DFT results

Q: What does r2SCAN give for Y3AsP2 (P-3m1)?
A: The mean Bader charge on yttrium atoms is 1.85 e, the mean Bader charge on arsenic atoms is -1.80 e and the mean Bader charge on phosphorus atoms is -1.88 e.

Task: estimate the r2SCAN+U result for trigonal CsMgCrF6 (P312, no. 149).
Answer: mean Bader charge on cesium atoms 0.95 e, mean Bader charge on magnesium atoms 1.79 e, mean Bader charge on chromium atoms 2.05 e and mean Bader charge on fluorine atoms -0.80 e